Compound  Symmetry  Method  Reflectivity (450 nm) [%]  Reflectivity (550 nm) [%]  Reflectivity (633 nm) [%]  Reflectivity (650 nm) [%]
MgZrTi  P4/nmm  r2SCAN meta-GGA  62  64  63  64
Li3CaZn8  P3m1  r2SCAN meta-GGA  71  70  71  71